First-principles data

Calculations on Ru<sub>2</sub>HoP<sub>2</sub> (I4/mmm) with DFT-r2SCAN yield an energy above the convex hull of 0.0 meV atom⁻¹, a total DOS at the Fermi energy of 0.36 per eV per atom, an unrenormalised electronic heat capacity coefficient of 4.25 mJ/(mol K²) and a D$_{calc}$ of 9.27 g/cm^3.
With DFT-r2SCAN, we obtain for CaSbAsO6 (P-31c) a phonon entropy at 50 K of 8.1 J/(mol K), a phonon entropy at 100 K of 31.5 J/(mol K), a phonon entropy at 200 K of 90.9 J/(mol K), a phonon entropy at 298 K of 146.7 J/(mol K), a phonon entropy at 600 K of 276.3 J/(mol K) and a phonon entropy at 1000 K of 384.3 J/(mol K).
With DFT-r2SCAN, we obtain for La$_6$C$_2$NF$_3$ (C2/m) an energy above the convex hull of 31 meV atom⁻¹, a cohesive energy (E$_{coh}$) of 5.74 eV per atom, a total DOS at the Fermi energy of 0.36 per eV per atom, an unrenormalised electronic heat capacity coefficient of 10.3 mJ/(mol K²) and a D$_{calc}$ of 6.70 g/cm^3.
With DFT-r2SCAN, we obtain for Ag$_2$CuPS$_4$ (I$\bar{4}$) a molar heat capacity at constant volume at 50 K of 65.6 J/(mol K), a molar heat capacity at constant volume at 100 K of 112.0 J/(mol K), a molar heat capacity at constant volume at 200 K of 160.0 J/(mol K), a molar heat capacity at constant volume at 298 K of 178.4 J/(mol K), a molar heat capacity at constant volume at 600 K of 193.6 J/(mol K) and a molar heat capacity at constant volume at 1000 K of 197.6 J/(mol K).
Calculations on the chromium cobalt ruthenium silicide CrCoRuSi (F$\bar{4}$3m) with DFT-r2SCAN yield an energy above the convex hull of 84 meV atom⁻¹, a cohesive energy (E$_{coh}$) of 5.13 eV per atom, a total DOS at the Fermi energy of 0.49 per eV per atom, an unrenormalised electronic heat capacity coefficient of 4.64 mJ/(mol K²) and a D$_{calc}$ of 8.35 g/cm^3.
Calculations on Ta$_4$Cr$_3$ intermetallic (P6/mmm) with PBEsol+DMFT yield a Sommerfeld coefficient γ of 15.092 mJ/(mol K²).
Calculations on SrAg2Au10 (Fmmm) with DFT-r2SCAN yield an energy above the convex hull of 50 meV atom⁻¹, a cohesive energy (E$_{coh}$) of 3.42 eV per atom, a total DOS at the Fermi energy of 0.22 per eV per atom, an unrenormalised electronic heat capacity coefficient of 6.8 mJ/(mol K²), a D$_{calc}$ of 15.01 g/cm^3 and a formation enthalpy with spin-orbit coupling of -0.198 eV per atom.
With DFT-r2SCAN, we obtain for V$_{12}$FeAl$_3$ intermetallic (Pmmm) an energy above the convex hull of 75 meV atom⁻¹, a cohesive energy (E$_{coh}$) of 4.62 eV per atom, a total DOS at the Fermi energy of 1.06 per eV per atom, an unrenormalised electronic heat capacity coefficient of 39.8 mJ/(mol K²) and a D$_{calc}$ of 5.81 g/cm^3.
With PBEsol+DMFT, we obtain for RuVCoGa intermetallic (F$\bar{4}$3m) (with the lattice vectors of RuFeCoGa) a Sommerfeld coefficient γ of 27.844 mJ/(mol K²).
Calculations on D019 Fe$_3$Ga ((0001) biaxial strain, ε$_∥$ = -3%, ε$_⊥$ = 0) with PBEsol+DMFT yield a Sommerfeld coefficient γ of 67.20 mJ/(mol K²).
Calculations on orthorhombic TiNiSi with DFT-PBEsol yield a frequency of the lowest Γ-point optical mode (negative values denote imaginary frequencies) of 157.3 cm⁻¹, a mean linear expansion coefficient α at 300 K of 8.145 ppm/°C, an average Grüneisen parameter at 300 K of 1.614, a heat capacity at 300 K under constant pressure of 66.06 J/(mol K) and a S_298.15 of 66.90 J/(mol K).
With DFT-r2SCAN, we obtain for Ti6IrN4 (Cmcm) an energy above the convex hull of 29 meV atom⁻¹, a cohesive energy (E$_{coh}$) of 6.59 eV per atom, a total DOS at the Fermi energy of 0.49 per eV per atom, an unrenormalised electronic heat capacity coefficient of 12.9 mJ/(mol K²), a D$_{calc}$ of 7.15 g/cm^3 and a formation enthalpy with spin-orbit coupling of -1.641 eV per atom.
With PBEsol+DMFT, we obtain for MgPt$_2$Co intermetallic (C2/m) a Sommerfeld coefficient γ of 97.28 mJ/(mol K²).
With DFT-r2SCAN, we obtain for the rhodium platinum boride Rh$_3$PtB (C2/m) an energy above the convex hull of 79 meV atom⁻¹, a cohesive energy (E$_{coh}$) of 5.78 eV per atom, a total DOS at the Fermi energy of 0.90 per eV per atom, an unrenormalised electronic heat capacity coefficient of 10.65 mJ/(mol K²), a D$_{calc}$ of 13.16 g/cm^3 and a formation enthalpy with spin-orbit coupling of -0.144 eV per atom.
With r2SCAN+rVV10, we obtain for the thallium bismuth chloride TlBi$_2$Cl$_7$ (P$\bar{1}$) a molar heat capacity at constant volume at 50 K of 118 J/(mol K), a molar heat capacity at constant volume at 100 K of 186 J/(mol K), a molar heat capacity at constant volume at 200 K of 229 J/(mol K), a molar heat capacity at constant volume at 298 K of 240 J/(mol K), a molar heat capacity at constant volume at 600 K of 247 J/(mol K) and a molar heat capacity at constant volume at 1000 K of 249 J/(mol K).
Calculations on zinc-blende ZnSe (F$\bar{4}$3m) with r2SCAN, harmonic, at constant volume yield a molar heat capacity at constant volume at 298 K (harmonic, r²SCAN) of 47.2 J/(mol K). In the lab, it shows a heat capacity of 49 J/(mol K) (sphalerite).